DFT results

AlZn₈Ag₄ in Pmm2 was studied in r²SCAN, where its zz component of the Al electric-field-gradient tensor in its principal axis system equals 1.64 ×10²¹ V/m², its aluminum electric field gradient (EFG) asymmetry parameter equals 0.09, its Al quadrupolar coupling magnitude equals 5.80 MHz and its highest Al NQR frequency equals 1.74 MHz.
ZnPt₃Pd₆ in P2₁/m was studied in r²SCAN, where its zz component of the Zn electric-field-gradient tensor in its principal axis system equals -1.27 ×10²¹ V/m², its zinc electric field gradient (EFG) asymmetry parameter equals 0.62, its Zn quadrupolar coupling magnitude equals 3.75 MHz and its highest Zn NQR frequency equals 1.06 MHz.
Within r²SCAN, Pd₆BAs₂ in P2₁/c is found to have a zz component of the B electric-field-gradient tensor in its principal axis system of -0.25 ×10²¹ V/m², a boron electric field gradient (EFG) asymmetry parameter of 0.46, a B quadrupolar coupling magnitude of 0.246 MHz, a highest B NQR frequency of 0.127 MHz, a zz component of the As electric-field-gradient tensor in its principal axis system of -3.08 ×10²¹ V/m² and an arsenic electric field gradient (EFG) asymmetry parameter of 0.70.
Within r2SCAN+rVV10, PbSrBaCl₆ in P-31c is found to have a zz component of the Ba electric-field-gradient tensor in its principal axis system of 3.40 ×10²¹ V/m², a barium electric field gradient (EFG) asymmetry parameter of 0.00, a Ba quadrupolar coupling magnitude of 19.4 MHz, a highest Ba NQR frequency of 9.70 MHz, a zz component of the Sr electric-field-gradient tensor in its principal axis system of 1.71 ×10²¹ V/m² and a strontium electric field gradient (EFG) asymmetry parameter of 0.00.
Within r²SCAN, Fe₈Si in I4/mmm is found to have a zz component of the Si electric-field-gradient tensor in its principal axis system of 0.82 ×10²¹ V/m² and a silicon electric field gradient (EFG) asymmetry parameter of 0.00.
Sr6Bi2SbP in P21/c was studied in r2SCAN+rVV10, where its zz component of the Bi electric-field-gradient tensor in its principal axis system equals -13.3 ×10²¹ V/m², its bismuth electric field gradient (EFG) asymmetry parameter equals 0.51, its Bi quadrupolar coupling magnitude equals 136 MHz, its highest Bi NQR frequency equals 22.1 MHz, its zz component of the Sb electric-field-gradient tensor in its principal axis system equals 8.05 ×10²¹ V/m² and its antimony electric field gradient (EFG) asymmetry parameter equals 0.74.
Within r²SCAN, Sc3Mg2Al in P4/mmm is found to have a zz component of the Mg electric-field-gradient tensor in its principal axis system of 0.31 ×10²¹ V/m², a magnesium electric field gradient (EFG) asymmetry parameter of 0.00, a Mg quadrupolar coupling magnitude of 1.51 MHz, a highest Mg NQR frequency of 0.454 MHz, a zz component of the Al electric-field-gradient tensor in its principal axis system of -1.03 ×10²¹ V/m² and an aluminum electric field gradient (EFG) asymmetry parameter of 0.00.
TaW7 in R-3m was studied in r²SCAN, where its zz component of the Ta electric-field-gradient tensor in its principal axis system equals 3.58 ×10²¹ V/m², its tantalum electric field gradient (EFG) asymmetry parameter equals 0.00, its Ta quadrupolar coupling magnitude equals 274 MHz and its highest Ta NQR frequency equals 58.8 MHz.
YSbO₄ in C2/c was studied in r²SCAN, where its zz component of the Y electric-field-gradient tensor in its principal axis system equals -7.75 ×10²¹ V/m², its yttrium electric field gradient (EFG) asymmetry parameter equals 0.06, its zz component of the Sb electric-field-gradient tensor in its principal axis system equals -8.90 ×10²¹ V/m², its antimony electric field gradient (EFG) asymmetry parameter equals 0.60, its Sb quadrupolar coupling magnitude equals 117 MHz and its highest Sb NQR frequency equals 33.0 MHz.
InPtLa₂ in Cmcm was studied in r²SCAN, where its zz component of the La electric-field-gradient tensor in its principal axis system equals -4.88 ×10²¹ V/m², its lanthanum electric field gradient (EFG) asymmetry parameter equals 0.73, its La quadrupolar coupling magnitude equals 24.3 MHz, its highest La NQR frequency equals 4.91 MHz, its zz component of the In electric-field-gradient tensor in its principal axis system equals -11.9 ×10²¹ V/m² and its indium electric field gradient (EFG) asymmetry parameter equals 0.42.
Within r²SCAN, SrNiPt in P63/mmc is found to have a zz component of the Sr electric-field-gradient tensor in its principal axis system of -6.45 ×10²¹ V/m², a strontium electric field gradient (EFG) asymmetry parameter of 0.00, a Sr quadrupolar coupling magnitude of 47.6 MHz, a highest Sr NQR frequency of 7.93 MHz, a zz component of the Ni electric-field-gradient tensor in its principal axis system of -7.11 ×10²¹ V/m² and a nickel electric field gradient (EFG) asymmetry parameter of 0.00.
Al₄Pt₃CoY₂ in P-4m2 was studied in r²SCAN, where its zz component of the Y electric-field-gradient tensor in its principal axis system equals 3.21 ×10²¹ V/m², its yttrium electric field gradient (EFG) asymmetry parameter equals 0.08 and its cobalt electric field gradient (EFG) asymmetry parameter equals 0.00.
Within r2SCAN+rVV10, MnCaBaS₃ in Cmcm is found to have a zz component of the Ba electric-field-gradient tensor in its principal axis system of -1.60 ×10²¹ V/m², a barium electric field gradient (EFG) asymmetry parameter of 0.78, a Ba quadrupolar coupling magnitude of 9.16 MHz, a highest Ba NQR frequency of 5.02 MHz, a zz component of the Ca electric-field-gradient tensor in its principal axis system of 0.55 ×10²¹ V/m² and a calcium electric field gradient (EFG) asymmetry parameter of 0.17.
Within r²SCAN, Ir₂Ni₄Co in C2/m is found to have a zz component of the Co electric-field-gradient tensor in its principal axis system of 1.91 ×10²¹ V/m², a Co quadrupolar coupling magnitude of 19.4 MHz and a highest Co NQR frequency of 4.16 MHz.
V₈NbZr₃ in R3m was studied in r²SCAN, where its zz component of the Nb electric-field-gradient tensor in its principal axis system equals -0.10 ×10²¹ V/m², its niobium electric field gradient (EFG) asymmetry parameter equals 0.00, its Nb quadrupolar coupling magnitude equals 0.738 MHz and its highest Nb NQR frequency equals 0.123 MHz.
U₂CeRb₂S₆ in C2/m was studied in r2SCAN+rVV10, where its zz component of the Rb electric-field-gradient tensor in its principal axis system equals -4.66 ×10²¹ V/m², its rubidium electric field gradient (EFG) asymmetry parameter equals 0.10, its Rb quadrupolar coupling magnitude equals 15.0 MHz and its highest Rb NQR frequency equals 7.53 MHz.
Within r2SCAN+rVV10, Ca₃Sb₂F in Pnma is found to have a zz component of the F electric-field-gradient tensor in its principal axis system of 0.43 ×10²¹ V/m² and a fluorine electric field gradient (EFG) asymmetry parameter of 0.60.
Pt₄Pd₃Ta in I4/mmm was studied in r²SCAN, where its zz component of the Ta electric-field-gradient tensor in its principal axis system equals -8.90 ×10²¹ V/m², its tantalum electric field gradient (EFG) asymmetry parameter equals 0.00, its Ta quadrupolar coupling magnitude equals 682 MHz and its highest Ta NQR frequency equals 146 MHz.
Within r2SCAN+rVV10, C₁₆H₁₈O₂ in C2/c is found to have a zz component of the O electric-field-gradient tensor in its principal axis system of 17.1 ×10²¹ V/m², an oxygen electric field gradient (EFG) asymmetry parameter of 0.75, an O quadrupolar coupling magnitude of 10.6 MHz and a highest O NQR frequency of 2.92 MHz.
Within r2SCAN+rVV10, Mn4SnTe8 in R-3m is found to have a zz component of the Sn electric-field-gradient tensor in its principal axis system of -2.81 ×10²¹ V/m² and a tin electric field gradient (EFG) asymmetry parameter of 0.00.
NiRuSi2 in P21 was studied in r²SCAN, where its zz component of the Ni electric-field-gradient tensor in its principal axis system equals 1.96 ×10²¹ V/m², its nickel electric field gradient (EFG) asymmetry parameter equals 0.11, its Ni quadrupolar coupling magnitude equals 7.66 MHz, its highest Ni NQR frequency equals 3.84 MHz, its zz component of the Ru electric-field-gradient tensor in its principal axis system equals -1.77 ×10²¹ V/m² and its ruthenium electric field gradient (EFG) asymmetry parameter equals 0.65.
PdMg₁₁Sr in C2/m was studied in r²SCAN, where its zz component of the Sr electric-field-gradient tensor in its principal axis system equals 1.17 ×10²¹ V/m², its strontium electric field gradient (EFG) asymmetry parameter equals 0.56, its Sr quadrupolar coupling magnitude equals 8.65 MHz, its highest Sr NQR frequency equals 1.40 MHz, its zz component of the Pd electric-field-gradient tensor in its principal axis system equals -1.62 ×10²¹ V/m² and its palladium electric field gradient (EFG) asymmetry parameter equals 0.77.
Sc₄PTeSe₂ in P2/m was studied in r²SCAN, where its zz component of the P electric-field-gradient tensor in its principal axis system equals -0.33 ×10²¹ V/m², its phosphorus electric field gradient (EFG) asymmetry parameter equals 0.31, its zz component of the Te electric-field-gradient tensor in its principal axis system equals 4.04 ×10²¹ V/m² and its tellurium electric field gradient (EFG) asymmetry parameter equals 0.51.
Within r2SCAN+rVV10, Bi₅Ba₅Sb₂ in C2/m is found to have a zz component of the Sb electric-field-gradient tensor in its principal axis system of -44.5 ×10²¹ V/m², an antimony electric field gradient (EFG) asymmetry parameter of 0.54, a Sb quadrupolar coupling magnitude of 584 MHz and a highest Sb NQR frequency of 167 MHz.
Within r²SCAN, Hf4Rh2In5 in P2/m is found to have a zz component of the Rh electric-field-gradient tensor in its principal axis system of 10.6 ×10²¹ V/m² and a rhodium electric field gradient (EFG) asymmetry parameter of 0.46.
Within r²SCAN, Ti4MnPd15 in P4/mmm is found to have a zz component of the Mn electric-field-gradient tensor in its principal axis system of 0.76 ×10²¹ V/m², a manganese electric field gradient (EFG) asymmetry parameter of 0.00, a Mn quadrupolar coupling magnitude of 6.05 MHz and a highest Mn NQR frequency of 1.81 MHz.
Within r²SCAN, Ga₃RhLa in Cmcm is found to have a zz component of the La electric-field-gradient tensor in its principal axis system of -4.72 ×10²¹ V/m², a lanthanum electric field gradient (EFG) asymmetry parameter of 0.04, a La quadrupolar coupling magnitude of 23.5 MHz, a highest La NQR frequency of 5.04 MHz, a zz component of the Rh electric-field-gradient tensor in its principal axis system of -3.92 ×10²¹ V/m² and a rhodium electric field gradient (EFG) asymmetry parameter of 0.69.
Ni₂Mg in P6₃/mmc was studied in r²SCAN, where its zz component of the Mg electric-field-gradient tensor in its principal axis system equals -0.21 ×10²¹ V/m², its magnesium electric field gradient (EFG) asymmetry parameter equals 0.00, its Mg quadrupolar coupling magnitude equals 1.02 MHz and its highest Mg NQR frequency equals 0.305 MHz.
Within r²SCAN, AlZnTa₂ in Amm2 is found to have a zz component of the Zn electric-field-gradient tensor in its principal axis system of 3.70 ×10²¹ V/m², a zinc electric field gradient (EFG) asymmetry parameter of 0.44, a Zn quadrupolar coupling magnitude of 10.9 MHz, a highest Zn NQR frequency of 3.16 MHz, a zz component of the Al electric-field-gradient tensor in its principal axis system of 1.78 ×10²¹ V/m² and an aluminum electric field gradient (EFG) asymmetry parameter of 0.35.
Within r²SCAN, SnAl₂SrSi in P3m1 is found to have a zz component of the Si electric-field-gradient tensor in its principal axis system of -1.65 ×10²¹ V/m² and a silicon electric field gradient (EFG) asymmetry parameter of 0.00.
Within r²SCAN, Pt₈Ba₂As in Amm2 is found to have a zz component of the Ba electric-field-gradient tensor in its principal axis system of 5.22 ×10²¹ V/m², a barium electric field gradient (EFG) asymmetry parameter of 0.62, a Ba quadrupolar coupling magnitude of 29.8 MHz, a highest Ba NQR frequency of 15.8 MHz, a zz component of the As electric-field-gradient tensor in its principal axis system of 3.95 ×10²¹ V/m² and an arsenic electric field gradient (EFG) asymmetry parameter of 0.27.
Within r²SCAN, SrKBO₃ in P6₃/mmc is found to have a zz component of the O electric-field-gradient tensor in its principal axis system of -6.30 ×10²¹ V/m², an oxygen electric field gradient (EFG) asymmetry parameter of 0.55, an O quadrupolar coupling magnitude of 3.90 MHz and a highest O NQR frequency of 1.11 MHz.